1. Ba2AuAs (R3m): r²SCAN energy of formation -1.08 eV/atom
2. CrMnAs (P4/nmm): r²SCAN interband ε2 (0.5 eV) 15, interband ε2 (0.75 eV) 15, interband ε2 (1 eV) 23, interband ε2 (1.25 eV) 22, interband ε2 (1.5 eV) 22, interband ε2 (2 eV) 15
3. LaFe2Ge2 (I4/mmm), (103) surface, ending in Fe over Ge: r²SCAN work function 3.80 eV
4. Cr2GaC MAX phase (P63/mmc), Pb substituting for Ga, 1 in 8: GGA-PBEsol density of states within about 0.4 eV of the Fermi level 0.909 states/eV per atom, spin polarisation near the Fermi level 0.34 %, net spin moment of the cell 0.866 μB, largest spin moment on one atom 0.582 μB